{"formula": "Tl5BiO4", "sg": "P2/m", "xc": "optB86b-vdW", "conventional cell volume [Å³]": 210.2, "number of atoms in the cell": 10}
{"formula": "Cl4GeTl2", "sg": "Aea2", "xc": "r2SCAN+rVV10", "unit cell volume [Å³]": 825.2, "number of formula units Z": 4, "volume per atom [Å³]": 29.47}
{"formula": "GaSi", "sg": "I-4m2", "xc": "MACE-MPA-0 (machine-learned potential)", "unit cell volume [Å³]": 67.09, "number of atoms in the cell": 4, "volume per atom [Å³]": 16.77}
{"formula": "AlBa2Ga5Mg2", "sg": "C222", "xc": "MACE-MPA-0 (machine-learned potential)", "unit cell volume [Å³]": 487.5, "number of formula units Z": 2}
{"formula": "C2Cs2Pt", "sg": "P-3m1", "xc": "PBEsol", "unit-cell volume (5 atoms) [Å³]": 141.1, "volume per atom [Å³]": 28.21}
{"formula": "CoHf2", "sg": "Fm-3m", "xc": "PBE", "conventional cell volume (12 atoms) [Å³]": 234.9}
{"formula": "In4IrLiPt", "sg": "P4/mmm", "xc": "r2SCAN", "volume of the conventional unit cell [Å³]": 134.2, "number of formula units Z": 1, "volume per atom [Å³]": 19.17}
{"formula": "LaNiO3", "sg": "C2/c", "xc": "PBEsol", "cell volume V [Å³]": 218.6, "number of formula units Z": 4}
{"formula": "NaBaAgVSe4", "sg": "I-4", "xc": "HSE06", "unit-cell volume [Å³]": 446.4, "number of atoms in the cell": 16, "volume per atom [Å³]": 27.90}
{"formula": "Li2Rb2STe3Zn2", "sg": "C2", "xc": "MACE-MPA-0 (machine-learned potential)", "volume of the unit cell (20 atoms) [Å³]": 587.5}
{"formula": "AuIr2S4", "sg": "Fd-3m", "xc": "r2SCAN", "unit cell volume (56 atoms) [Å³]": 1021}
{"formula": "In4S3Te", "sg": "P21", "xc": "PBEsol", "remark": "doubtful: it relaxed to a cell whose proportions differ from the given one's by over 8%", "volume of the unit cell [Å³]": 403.5, "number of formula units Z": 2}
{"formula": "MnCo2As", "sg": "Cmcm", "xc": "r2SCAN", "volume of the unit cell [Å³]": 211.5, "number of formula units Z": 4}
{"formula": "KLiMnTe2", "sg": "I-4m2", "xc": "r2SCAN", "volume of the unit cell (Z = 2) [Å³]": 297.5, "volume per atom [Å³]": 29.75}
{"formula": "Hf3O8Si", "sg": "Immm", "xc": "PBEsol", "cell volume [Å³]": 268.1, "number of atoms in the cell": 24}
{"formula": "BaCa2O5Sr2", "sg": "C2/m", "xc": "PBEsol", "cell volume (20 atoms) [Å³]": 324.9}
{"formula": "Ge5HfN8", "sg": "I-4", "xc": "r2SCAN", "unit cell volume [Å³]": 334.9, "number of atoms in the cell": 28}
{"formula": "CuKO2", "sg": "Cmcm", "xc": "PBEsol", "unit-cell volume (16 atoms) [Å³]": 277.2, "volume per atom [Å³]": 17.32}
{"formula": "InAl5Sb6", "sg": "Pm", "xc": "LDA", "conventional cell volume (12 atoms) [Å³]": 350.3, "volume per atom [Å³]": 29.19}
{"formula": "B11 TiAg", "sg": "P4/nmm", "xc": "optB88-vdW", "cell volume [Å³]": 69.04, "number of formula units Z": 2}
{"formula": "CaGa2Mg5", "sg": "Immm", "xc": "r2SCAN", "cell volume (Z = 2) [Å³]": 364.4}
{"formula": "K2NiF4-type CoO4Sr2", "xc": "r2SCAN+U", "unit cell volume (14 atoms) [Å³]": 184.0}
{"formula": "PdPt3Zn", "sg": "P21/m", "xc": "r2SCAN", "unit-cell volume (10 atoms) [Å³]": 149.5, "volume per atom [Å³]": 14.95}
{"formula": "AlO6Sr2Ta", "sg": "R-3", "xc": "HSE06", "unit cell volume (hexagonal axes) [Å³]": 353.1, "number of formula units Z": 3}